At the GGA-PBEsol level, ordered Cs3Ta0.5Nb0.5Se4 (space group #215) shows an energy of formation of -1.10 eV per atom.
At the GGA-PBEsol level, InCr4 (space group #87) (remark: not the ground state; doubtful) shows an energy of formation of 0.26 eV per atom.
According to r²SCAN, Mg2Sc7 (space group #162) has a net moment of 0.36 μB per atom.
At the HSE level, Cu2CaSe2 (space group #164) shows a mean electron mass of 0.15 electron masses.
According to r²SCAN, AlFe4GeSi4 (space group #51) (spin-paired calculation) has an energy of formation of -0.18 eV per atom.
At the HSE level, Al2Ni4ZrY (space group #187) (remark: without LO-TO splitting) shows a top optical phonon of 345 cm⁻¹.
According to PET-OMat-S (machine-learned potential), a (0001)-oriented Zn6IrCa2 surface (space group #164) (11.9 Å thick film) has a surface energy of 0.73 J/m².
According to r2SCAN+rVV10, Sr6P3S (space group #14) has a magnetisation of 0.036 T and a spin polarisation at Fermi level of 91 %.
At the r2SCAN and HSE06 level, Sr2HoRuO6 (space group P21/c) shows a strongest infrared line of 526 cm-1, a strongest infrared line's intensity of 2159 km/mol, a total infrared intensity of 12350 km/mol and a highest polar longitudinal frequency of 734 cm-1.
According to r²SCAN, HgSnS2 (space group #160) has a lowest optical phonon at the zone centre (negative if imaginary) of 18.15 cm⁻¹.
At the r²SCAN level, Sc3SbO7 (space group #63) shows an electron density of states mass of 2.7 m_e, an effective density of conduction states at 300 K of 1.1e+20 per cm³, a distance to the next conduction band of 0.28 eV, a hole mass of 1.5 m_e, a hole density of states mass of 1.7 m_e and an effective density of valence states at 300 K of 5.5e+19 per cm³.
According to r²SCAN, a (010) surface slab of AuPdCa2 (around 9 Å in thickness, indices relative to the ordered structure's axes, outermost Au exchanged for Pt) has a work function of 3.04 eV.
According to r²SCAN, Sr2N2Cl (space group C2/c) has a density of states within about 0.4 eV of the Fermi level of 0.387 states/eV per atom.
According to r2SCAN with HSE06's shift, amorphous zinc zirconium tungsten gallium oxide (Zn0.57Zr0.27W0.1Ga0.06O1.5) (remark: a learned potential made the glass) has a refractive index at 633 nm of 2.067.
At the r²SCAN level, O 1s core-level photoemission in copper metasilicate (CuSiO3) (space group #51) (reference: IrO2, in space group 136) shows a binding energy from the valence band top of 530.28 eV, a binding energy shift of 0.28 eV, an initial state part of the shift of -2.07 eV and a screening part of the shift of 2.35 eV.
At the r²SCAN level, BaPtGa4 (space group Cmcm) shows an energy of formation of -0.54 eV per atom.
According to r²SCAN, Mo3NbAl8N16H8 (space group #25) has a volume of 9.6 Å³ per atom.
According to r2SCAN+SOC, free holes in PdErP (space group #62) (remark: The undoped crystal's own electrons and holes change the coefficient by 10 μV/K or more up to 10¹⁹ per cm³ at 300 K, up to 10²⁰ at 600 K and up to 10²⁰ at 900 K, and the second set's often at heavier doping and lower temperature too. Those values, of which some even have their sign reversed, hang on the overlap, and on giving electrons and holes the same relaxation time. r2SCAN can close a real gap. In the DFT code and without spin-orbit coupling, HSE06 gives these bands no gap) has a Seebeck coefficient at 300 K (doping 1e+18 per cm³) of -11 μV/K, a Seebeck coefficient at 300 K (doping 1e+19 per cm³) of 31 μV/K and a Seebeck coefficient at 300 K (doping 1e+20 per cm³) of 60 μV/K.
According to r2SCAN+rVV10, La2PdGa3 (space group Pmc21) has an energy of formation of -0.81 eV per atom.
According to r²SCAN, Ta4CuNa3O12 (space group #6) has an energy of formation of -2.72 eV per atom.
According to r2SCAN+rVV10, PuGeI6 (space group #12) has an electrons per atom (filled shells, I 5p) of 5.1 and a band centre from the valence band top (filled shells, I 5p) of -1.69 eV.
According to r²SCAN, MgF2 (space group Pbcn) has a Frohlich mass (hole) of 10 m_e and a Frohlich mass (electron) of 0.53 m_e.
According to r2SCAN+U, FeK4O4 (space group #2) has an energy above hull of 0.0 meV/atom and a density of 2.78 g/cm³.
According to r2SCAN+rVV10, Hf(SO4)2·4H2O (space group #70) has a bulk over shear modulus of 2.95, a longitudinal sound speed of 5.49 km/s, a transverse sound speed of 2.65 km/s, a mean sound speed of 2.98 km/s, a Debye temperature of 430 K and a minimum lattice thermal conductivity of 1.4 W/(m K).